r2SCAN predicts that intermetallic RuGa2 (Fddd) ((100) biaxial strain, ε = +2%) has a longest distance from Ru to its first shell of neighbours of 2.769 Å and a strain normal to the (100) plane of -1.278 %.